Calculated properties

Compound & Symmetry & Theory & Result \\
\hline
Nb6FeAs2 & P-62m & DFT-r2SCAN & unit cell volume 148.7 Å³; number of atoms in the cell 9 \\
PbAg₂O₂ & C2/c & r2SCAN+rVV10 & unit-cell volume 341.8 Å³; number of formula units Z 4 \\
Cr2InGaO8 & Imm2 & DFT-PBEsol & unit cell volume (24 atoms) 247.2 Å³ \\
OsSrCs₂O₆ & Fm3̄m & SevenNet-l3i5+D3(BJ) (machine-learned potential) & unit cell volume 692.7 Å³; number of formula units Z 4 \\
ScPdAuSn & F-43m & DFT-r2SCAN & unit cell volume (Z = 4) 294.9 Å³ \\
In₄AuCo₇ & P6̄m2 & DFT-r2SCAN & unit-cell volume 183.4 Å³; number of formula units Z 1; volume per atom 15.28 Å³ \\
Pd₆RuTa₂ & C2/m & DFT-r2SCAN & cell volume (Z = 2) 273.2 Å³ \\
ordered YP₀.₅Sb₀.₅ & P4/mmm & DFT (LDA) & unit cell volume (4 atoms) 98.46 Å³ \\
Sn₂InCuO₆ & R3 & DFT-r2SCAN & volume of the unit cell (hexagonal axes) 372.8 Å³; number of atoms in the cell 30 \\
Ga₅Ti₂Ge & P4̄m2 & DFT-PBEsol & unit cell volume (8 atoms) 121.7 Å³ \\
Cu₄Sc₂Lu₂O₄SeS₃ & I4mm & SevenNet-0 (machine-learned potential) & unit cell volume 463.2 Å³; number of atoms in the cell 32 \\
Rh₅NbMg₄ & P4/mmm & DFT-r2SCAN & unit cell volume (10 atoms) 151.3 Å³; volume per atom 15.13 Å³ \\
Nb₂CN & P4/mmm & PET-OMat-S (machine-learned potential) & cell volume (4 atoms) 45.00 Å³; volume per atom 11.25 Å³ \\
Bi₂UY & P4/mmm & HSEsol & unit-cell volume 123.8 Å³; number of atoms in the cell 4; volume per atom 30.95 Å³ \\
BaSrSi12 & Amm2 & PET-MAD-S 1.6 (machine-learned potential) & cell volume V 547.8 Å³; number of formula units Z 2 \\
NaYb2F7 & Cmm2 & DFT-r2SCAN & cell volume (Z = 2) 338.2 Å³; volume per atom 16.91 Å³ \\
CuAgBr2 & R3m & DFT-PBE & volume of the unit cell (hexagonal axes, 12 atoms) 316.7 Å³; volume per atom 26.40 Å³ \\
MgHg2Zn3Te6 & P3m1 & DFT-PBEsol & cell volume 372.1 Å³; number of atoms in the cell 12 \\
SnF₂ & P4/mbm & r2SCAN+rVV10 & volume of the unit cell 99.00 Å³; number of formula units Z 2 \\
AlTiS3 & P-1 & r2SCAN+rVV10 & volume of the unit cell (20 atoms) 386.2 Å³; volume per atom 19.31 Å³ \\
FeNiO2 & R-3m & DFT-PBE & unit-cell volume (hexagonal axes, 12 atoms) 113.9 Å³ \\
W₁₇Ta₅GeSb & I4/mmm & DFT-r2SCAN & cell volume 1619 Å³; number of atoms in the cell 96 \\
Cd₃Pb₂SeTe₄ & Immm & DFT-r2SCAN & conventional cell volume 596.3 Å³; number of atoms in the cell 20 \\
LuBi7V24O72 & C2 & DFT-r2SCAN & unit-cell volume 3153 Å³; number of atoms in the cell 208 \\
Au₆CeSi₂ & P4/mmm & DFT-r2SCAN & cell volume V (9 atoms) 164.8 Å³ \\
Ga₄InP₂As₃ & Imm2 & DFT-PBEsol & unit cell volume 451.5 Å³; number of formula units Z 2; volume per atom 22.58 Å³ \\
Ag₄Y₄TeSe₇ & P3m1 & DFT-HSE06 & volume of the unit cell 396.9 Å³; number of formula units Z 1; volume per atom 24.81 Å³ \\
ordered Si₀.₅Sn₀.₅ & Pmma & DFT-r2SCAN & cell volume V 107.8 Å³; number of atoms in the cell 4 \\
Al2O3 & R3m & rigid-ion Morse (force field) & unit cell volume (hexagonal axes, 15 atoms) 131.8 Å³ \\
wurtzite Si₀.₅Ge₀.₅ & - & DFT-PBEsol & conventional cell volume (4 atoms) 84.90 Å³ \\
InCuAu & P6̄m2 & PET-OMat-S (machine-learned potential) & volume of the conventional unit cell (12 atoms) 215.0 Å³ \\
HgCd₂S₂Te & I4̄m2 & DFT (LDA) & unit cell volume 321.8 Å³; number of formula units Z 2 \\